A Co vacancy defect (v_Co) in CaFe2O4-type CaCo2O4 (4c (0.06, 0.25, 0.39)) was studied in HSE06, where its transition level above valence band (-1/-2) equals 1.45 eV, its transition level below conduction band (-1/-2) equals 2.11 eV, its transition level above valence band (-2/-3) equals 1.79 eV and its transition level below conduction band (-2/-3) equals 1.77 eV. Within r2SCAN+rVV10, Bi4Sb2Se4Te5 (space group Cm, No. 8) (remark: doubtful: it includes the strain energy of another functional's geometry) is found to have a formation energy of -0.27 eV per atom. Within HSE06, SrMn3(CO3)4 (space group R32, No. 155) is found to have a theoretical band gap of 5.23 eV. Within r2SCAN+rVV10, Ag3SnSe2S2 (space group C2) is found to have a mean Bader basin volume (Ag) of 22.2 Å³, a mean Bader basin volume (Sn) of 20.3 Å³, a mean Bader basin volume (Se) of 30.3 Å³ and a mean Bader basin volume (S) of 26.2 Å³. Within r2SCAN+U+rVV10, PbMnZrO5 (space group R-3, No. 148) is found to have a formation energy of -2.44 eV per atom. Y4N2S2Se (space group C2/m, No. 12) was studied in HISS, where its theoretical smallest direct gap equals 2.786 eV and its hole mass (harmonic mean over directions) equals 0.567 m_e. Within r2SCAN+rVV10, Sr3SnS4 (space group Pmm2, No. 25) is found to have a nearest neighbours (Sn–S) of 2.72 Å and a nearest neighbours (Sr–S) of 2.97 Å. Within r2SCAN+rVV10, Lu2PoS2 (space group Immm, No. 71) is found to have a field gradient Vzz (Lu) of 5.83 ×10²¹ V/m², a field gradient's asymmetry (Lu) of 0.75, a quadrupole coupling size (Lu) of 492 MHz, a highest NQR line (Lu) of 99.1 MHz, a field gradient Vzz (Po) of -13.9 ×10²¹ V/m² and a field gradient's asymmetry (Po) of 0.14.